First-principles data

cesium dysprosium zinc selenide CsDyZnSe₃ (#63) by r2SCAN and r2SCAN+rVV10 => static ε_r 10
SrGeOSe₂ (#19) by r2SCAN => static ε_r 10
copper vanadium oxide CuV₃O₈ (#8) by PBEsol+U => static ε_r 20
lutetium indium gallium nitride Lu₂InGaN₄ (#38) by PBEsol => static ε_r 12
LiAgAl2Se4 (I-42m) by PBEsol => static ε_r 8
barium magnesium iron hydride BaMg₂FeH₈ (#164) by r2SCAN => static ε_r 12
GeO2 (C2/m) by r2SCAN => static ε_r 11; vs measured: GeO2 (phase not stated): static permittivity = 7.44 (in the basal plane, 298 K, infrared)
B3 aluminium arsenide, under biaxial strain of +2% in the (111) plane, other dimensions fixed by PBEsol+D4 => static ε_r 12; vs measured: unstrained AlAs (zincblende, F-43m): static permittivity = 10.1 (300 K)
rubidium cobalt trichloride (#194) by r2SCAN+U+rVV10 and HSE06 => static ε_r 8
LaZrBiO6 (P312), on the lattice of LaZrSbO6 by r2SCAN+D3(BJ)-ATM => static ε_r 19
potassium gold copper telluride K₂AuCuTe₂ (#12) by LDA (remark: doubtful) => static ε_r 10
Cd₂AlNO₂ (#36) by PBEsol (remark: doubtful) => static ε_r 11
Ac₄Se₃SCl₄ (#215) by r2SCAN => static ε_r 12
sodium actinium lutetium selenide Na₂AcLuSe₄ (#10) by PBEsol => static ε_r 16
zinc metatitanate (#2), under biaxial strain of +2% in the (001) plane by r2SCAN => static ε_r 23; vs measured: unstrained ZnTiO3 (R-3): static permittivity = 19 (microwave dielectric resonator)
tetragonal silicon(IV) sulfide (#122) by r2SCAN => static ε_r 7